Computed values

crystal  space group  system  theory  remark  result
(110)-oriented chalcopyrite BeSiN2 surface  -  top layer BeSiN2, then BeSiN2  DFT-r2SCAN  -  outward relaxation of surface N atoms relative to the slab center 0.00 Å; outward relaxation of surface Be atoms relative to the slab center -0.20 Å; outward relaxation of surface Si atoms relative to the slab center -0.21 Å
P-4m2 Ga2AsP(100) [zincblende (110)] on I-42d ZnGeP2(110)  -  -  r²SCAN+rVV10  not checked against measurements  valence-band edge of the film above that of the substrate 0.13 eV; conduction-band edge of the film above that of the substrate 0.12 eV
silver tin fluoride AgSnF6  P-1, no. 2  -  DFT-r2SCAN  -  energy above the convex hull 0.0 meV/atom; atomisation energy per atom 3.60 eV per atom; mass per unit volume 4.86 g/cc; ΔH_f (incl. SOC) -2.168 eV per atom
TlMgInI2Br4  C2  -  DFT-r2SCAN  -  volume per atom 36.3 Å³ per atom
w-BN  P63mc  -  DFT-PBEsol  -  frequency of the lowest Γ-point optical mode (negative values denote imaginary frequencies) 468.6 cm-1
intermetallic Ca8Pt2Ag  Cm, no. 8  -  DFT-r2SCAN  -  principal EFG component V_zz at the Ag site -5.60 ×10²¹ V/m²; electric field gradient asymmetry η at the silver nucleus 0.87
rubidium silver thallium fluoride Rb2AgTlF6  Fm-3m, no. 225  -  DFT-PBEsol  doubtful: the gap is so narrow that the bands may be inverted  conduction-band effective mass 0.46 m_e
HgPdIr2O6  Cmmm  -  DFT-r2SCAN  -  density of states at the Fermi level 0.51 per eV per atom
LaTaN3  P21/c  -  DFT-HSE06  -  computed direct gap E_g^dir 1.54 eV; computed E_g (with SOC) 1.43 eV; computed minimum vertical band gap in the presence of SOC 1.54 eV
(001)-oriented intermetallic Nb5Ru6Pt surface  Immm, no. 71  film thickness 6.3 Å  DFT-PBEsol  -  surface energy σ 2.83 J m⁻²
Na3NdEr2Te6  C2/m  -  r²SCAN+rVV10  -  conduction-band effective mass along a 0.40 m_e; electron effective mass m_e* along the b direction 0.40 m_e; conduction-band effective mass normal to the (001) plane 0.62 m_e
Cs2SCl6  Fm-3m, no. 225  -  DFT-HSE06  -  computed direct gap E_g^dir 3.14 eV; computed E_g (with SOC) 2.93 eV